First-principles data

[r²SCAN] YEuSi₂O₇ (#5): magnetic moment per atom = 0.55 μB per atom
[r2SCAN+rVV10] Li₂O (111) on BaO (100): ideal work of separation (W_sep) = 0.673 J m⁻², shortest nearest-neighbour distance across the interface = 1.91 angstrom, dipole-induced potential shift at the interface = 0.0957 eV
[r2SCAN with HSE06 band edges] cubic ZnSe, substitutional arsenic on the selenium site (As_Se) (remark: further charges may be stable): charge-state transition level (0/-1) referenced to the VBM = 0.75 eV, charge-state transition level (0/-1) under the CBM = 1.67 eV; vs measured: ZnSe (F-43m): defect level above the valence band = 110 meV (for As, acceptor), defect level above the valence band = 110 meV (for As, acceptor, approximate value)
[r²SCAN] AuCu3-type Pb₃La: elastic stiffness constant C11 = 65.3 GPa, elastic stiffness constant C12 = 45.7 GPa, elastic stiffness constant C44 = 26.5 GPa